DFT results

HSE run on Na2Mg(H2P2O7)2·4H2O in P21/m finished: calculated least direct gap = 7.34 eV, calculated band gap with spin-orbit coupling = 7.34 eV